Calculated properties

Task: estimate the PBEsol result for ZrIrCu (Cmcm).
Answer: Debye temperature Θ_D from the average sound velocity 318.7 K

Task: estimate the r2SCAN result for tetragonal CuMgSc2 (#123).
Answer: occupation n_3d per Sc atom 2.0, normalized first moment of the occupied Sc 3d projected density of states about E_F -1.56 eV, occupation n_3d per Cu atom 9.7 and normalized first moment of the occupied Cu 3d projected density of states about E_F -3.49 eV

Q: What does r2SCAN give for Zr3CoGe2 (Pnma)?
A: The maximum atomic magnetic moment μ_max is 0.86 μ_B, the saturation magnetic polarisation J_s is 0.00 T, the magnitude of the spin polarisation P at the Fermi energy is 0.00 % and the E(lowest non-FM order) − E(FM) is -14 meV per magnetic atom.

Q: What does PBEsol give for orthorhombic Ge3La2PdRh2 (#38) (on the lattice of La2Rh2PdSi3)?
A: The density of states within about 0.2 eV of the Fermi energy is 0.471 states/eV per atom.

Task: estimate the HSE06 result for ScCrO4 (Fddd).
Answer: largest absolute integrated magnetization in any Cr atomic sphere 0.79 μ_B

Q: What does r²SCAN+rVV10 give for beta-HgO2?
A: The density-of-states mass of conduction electrons is 0.96 m_0, the effective density of states for electrons at T = 300 K is 2.4e+19 cm⁻³, the energy separation between the two lowest conduction bands is 1.65 eV, the effective hole mass is 1.1 m_0, the hole DOS effective mass is 1.4 m_0 and the hole effective density of states (Nv) at 300 K is 4.2e+19 cm⁻³.

Q: What does r²SCAN+rVV10 give for the (010) surface of AlPoAt (Pnma)?
A: The E_vac − E_VBM is 5.5 eV.

Task: estimate the r2SCAN result for tetragonal Mn5Si (#123).
Answer: ε_1 at 633 nm 4.0 and Im(ε) at 633 nm 18

Task: estimate the r2SCAN result for tetragonal BHf5N4 (#87).
Answer: cell volume per atom 12 A^3/atom

Task: estimate the r2SCAN result for Ca2NiAu3Ga4 (P-4m2).
Answer: average Bader volume per Ca atom 14.1 Å^3, average Bader volume per Ni atom 16.8 Å^3, average Bader volume per Au atom 27.0 Å^3 and average Bader volume per Ga atom 16.7 Å^3

Task: estimate the r2SCAN result for hexagonal In3PdSn2Sr3 (#189).
Answer: DOS at the Fermi level (SOC included) 0.39 per eV per atom

Q: What does PBEsol give for MgZn6Te7 (R3m) (+0.75% biaxial strain in the (11-20) plane)?
A: The electron effective mass is 0.09 m_0.

Q: What does r2SCAN give for monoclinic BaCaF7Ga(111) (#13) (4 F termination above 3 F)?
A: The calculated energy gap at the surface is 6.38 eV.

Q: What does r²SCAN+SOC give for negative charge carriers (e⁻) in monoclinic AsAuSi (#5) (remark: The undoped crystal's own electrons and holes change the coefficient by 10 μV/K or more up to 10¹⁸ per cm³ at 600 K and up to 10¹⁹ at 900 K, and the second set's often at heavier doping and lower temperature too. Those values hang on the gap, and on giving electrons and holes the same relaxation time. r2SCAN usually makes a gap too narrow. HSE06 gives these bands a gap of 0.78 eV)?
A: The Seebeck coefficient at 900 K and a carrier concentration of 1e+18 cm⁻³ is -9 μV/K, the Seebeck coefficient at 900 K and a carrier concentration of 1e+19 cm⁻³ is -354 μV/K, the Seebeck coefficient at 900 K and a carrier concentration of 1e+20 cm⁻³ is -290 μV/K and the Seebeck coefficient at 900 K and a carrier concentration of 1e+21 cm⁻³ is -120 μV/K.

Task: estimate the r2SCAN result for tetragonal FeGe3Ir4Y2 (#115).
Answer: bulk modulus K 175 GPa

Q: What does r2SCAN give for monoclinic Se5Sr3Zr (#15)?
A: The enthalpy of formation is -2.0 eV atom⁻¹.